First-principles data

a-Zr-Si-Sr-O (cation ratio Zr:Si:Sr = 76:15:9)
functional: r²SCAN+rVV10
remark: a learned potential made the glass
mass density (ρ): 4.98 g/cm3